According to DFT-HSE06, Ba3Gd2O7 [I4/mmm] has a theoretical spin-resolved band gap (one channel) of 5.78 eV.
At the r2SCAN+U level, NpO2Cl2 [Pnma] shows an abs(m_spin) on Np (SOC) of 0.71 Bohr magnetons.
According to DFT-r2SCAN, a two-dimensional (2D) nanosheet of NbMoS4 has a nearest-neighbor distance averaged over all atoms of 2.420 Å, an out-of-plane distance between the outermost atoms of 3.081 Å, a lattice parameter a of 5.676 Å, a b lattice parameter of 6.560 Å and an average distance from the Nb site to its 6 nearest neighbors of 2.463 Å.
According to PET-OMat-S (machine-learned potential), PtPd2Tl [P4/mmm] has an elastic constant C44 of 56.27 GPa, a Voigt-Reuss-Hill Poisson ratio ν_VRH of 0.384, an isotropic aggregate VP of 3.607 km s⁻¹, a polycrystalline transverse sound velocity of 1.566 km s⁻¹ and a Debye temperature ΘD from the average sound velocity of 204.5 K.
At the r2SCAN+U level, MgMnGe3O8 [P63mc] shows a V/N of 10.7 Å³ per atom.
At the HSE06+D3 level, AsSeCl [P3m1] (P = 3 GPa) shows a lowest ω_opt(Γ) (< 0 if imaginary) of 107.6 cm-1.
At the r2SCAN+rVV10 level, ordered Cd0.5Zn0.5Se [Pnma] shows a Bader volume averaged over Cd sites of 20.4 Å^3, a Bader volume averaged over Zn sites of 14.6 Å^3 and a Bader volume averaged over Se sites of 31.1 Å^3.
At the HSE06+SOC level, hole-type charge carriers in YGeF7 [P21] (remark: The holes are so heavy that they may hop rather than move in bands, which the calculation assumes) shows a S (300 K, doping 1e+18 cm⁻³) of 769 μV K⁻¹, a S (300 K, doping 1e+19 cm⁻³) of 571 μV K⁻¹, a S (300 K, doping 1e+20 cm⁻³) of 372 μV K⁻¹ and a S (300 K, doping 1e+21 cm⁻³) of 168 μV K⁻¹.